Computed values

Nb2Se3 (space group #11)
functional: DFT-PBEsol
volume of the conventional unit cell (Z = 2): 195.0 Å³

TlInK2I6 (space group #146)
functional: DFT-r2SCAN
conventional cell volume (hexagonal axes): 1371 Å³
number of formula units Z: 3
volume per atom: 45.71 Å³

Mg2YAsO6 (space group R3)
functional: DFT-PBEsol
unit cell volume (hexagonal axes, 30 atoms): 328.1 Å³

In3PSb2 (space group #156)
functional: DFT-r2SCAN
unit-cell volume (6 atoms): 191.7 Å³
volume per atom: 31.95 Å³

Na5TaWS8 (space group P-4)
functional: DFT-r2SCAN
unit cell volume: 371.2 Å³
number of atoms in the cell: 15

VMnNiO4 (space group #74)
functional: r2SCAN+U
cell volume: 303.0 Å³
number of formula units Z: 4

Si5Ge3 (space group P-43m)
functional: DFT-PBEsol
cell volume: 168.8 Å³
number of formula units Z: 1
volume per atom: 21.11 Å³

Al3Co2 (space group #139)
functional: DFT (LDA)
cell volume: 116.7 Å³
number of formula units Z: 2
volume per atom: 11.67 Å³

Ru2ThSi2 (space group #139)
functional: DFT-PBEsol
conventional cell volume: 169.1 Å³
number of formula units Z: 2

Ba2CaWO6 (barium calcium tungstate) (space group #12)
functional: DFT-PBE
unit-cell volume: 303.0 Å³
number of atoms in the cell: 20

PtTe (space group #166)
functional: rVV10
cell volume (hexagonal axes): 293.0 Å³
number of atoms in the cell: 12
volume per atom: 24.42 Å³

Cs3AlF6 (cesium hexafluoroaluminate) (space group #139)
functional: DFT-PBEsol
cell volume V (Z = 2): 398.7 Å³

GaInLi2O4 (space group #82)
functional: DFT-HSE06
cell volume V: 189.0 Å³
number of formula units Z: 2

MoWC2 (space group #25)
functional: DFT-r2SCAN
unit cell volume: 41.68 Å³
number of formula units Z: 1
volume per atom: 10.42 Å³

RbAuSe (space group Cmcm)
functional: r2SCAN+rVV10
unit-cell volume: 377.2 Å³
number of formula units Z: 4

Cu2AlBS4 (space group C2)
functional: DFT-r2SCAN
cell volume: 258.2 Å³
number of atoms in the cell: 16